Computed values

Pm-3m TiIr3(100) on I4/mmm Tb2O2Te(102) | r2SCAN+rVV10 | shortest interfacial contact distance 1.97 Å | interface dipole 2.19 eV
Fm-3m Rh(110) on P63/mmc BN(0001) | r2SCAN+rVV10 | shortest interfacial contact distance 2.29 Å | interface dipole 0.949 eV
Y₃Al₅O₁₂(110)/SrHfO₃(001) stack | r2SCAN+rVV10 | shortest interfacial contact distance 1.75 Å
ZrTe(101̄1)/BaNiO₃(101̄0) stack | r2SCAN+rVV10 | shortest interfacial contact distance 1.82 Å | interface dipole 0.54 eV
PdCoO₂(011̄5)/GaGeTe(0001) stack | r2SCAN+rVV10 | shortest interfacial contact distance 2.53 Å | interface dipole -0.12 eV
Mo₂C(101)/tetragonal HfO₂(101) stack | r2SCAN+rVV10 | shortest interfacial contact distance 2.09 Å | interface dipole -0.364 eV
Lu(101̄0)/rhombohedral BaTiO₃(112̄0) stack | r2SCAN+rVV10 | shortest interfacial contact distance 2.09 Å | interface dipole 0.07 eV
Ni₃Se₂(101̄1)/hexagonal CdS(101̄0) stack | r2SCAN+rVV10 | shortest interfacial contact distance 2.27 Å | interface dipole -0.52 eV
CuAl(001)/CuGaO₂(011̄2) stack | r2SCAN+rVV10 | shortest interfacial contact distance 1.86 Å | interface dipole -0.14 eV
RuO₂(100)/CeO₂(110) stack | r2SCAN+rVV10 | shortest interfacial contact distance 1.91 Å | interface dipole 1.94 eV
PrMg(110)/Sr₂GeSe₄(100) stack | r2SCAN+rVV10 | shortest interfacial contact distance 2.53 Å | interface dipole 0.10 eV
Al(111)/Ag₂SO₄(001) stack | r2SCAN+rVV10 | shortest interfacial contact distance 1.88 Å | interface dipole -0.675 eV
trigonal GeO₂(101̄1)/TiO₂(100) [P4₂/mnm] stack | r2SCAN+rVV10 | shortest interfacial contact distance 1.77 Å
TaAs₂(100)/SiC(110) [F4̄3m] stack | r2SCAN+rVV10 | shortest interfacial contact distance 2.02 Å | interface dipole -0.13 eV
Ru(0001)/CaF₂(111) stack | r2SCAN+rVV10 | shortest interfacial contact distance 2.26 Å | interface dipole 1.40 eV
CdSnAs₂(100)/InGaAs₂(001) [zincblende (100)] stack, fit 4 | r2SCAN+rVV10 | shortest interfacial contact distance 2.42 Å
Bi₂Ir₂O₇(110)/RbErO₂(101̄4) stack | r2SCAN+rVV10 | shortest interfacial contact distance 2.14 Å | interface dipole 2.33 eV
SiO₂(100) [P4₁2₁2]/AgLaOS(102) stack | r2SCAN+rVV10 | shortest interfacial contact distance 1.62 Å
I4/mmm HfH2(112) on F-43m BeS(100), fit 2 | r2SCAN+rVV10 | shortest interfacial contact distance 1.55 Å | interface dipole -0.216 eV
cubic C(111)/Rb₂CaH₄(001) stack | r2SCAN+rVV10 | shortest interfacial contact distance 1.10 Å
P63/mmc ZrNi3(10-10) on I-42d MgSiAs2(110) | r2SCAN+rVV10 | shortest interfacial contact distance 2.22 Å | interface dipole 0.41 eV
Pt₂Si(112)/Ca₂SnO₄(101) stack | r2SCAN+rVV10 | shortest interfacial contact distance 1.66 Å | interface dipole 2.13 eV
Ta₂C(011̄1)/K₂Te(111) stack | r2SCAN+rVV10 | shortest interfacial contact distance 2.97 Å | interface dipole 3.12 eV
Pm-3m PdCu3(100) on F-43m ZnSe(100) | r2SCAN+rVV10 | shortest interfacial contact distance 2.38 Å | interface dipole -1.55 eV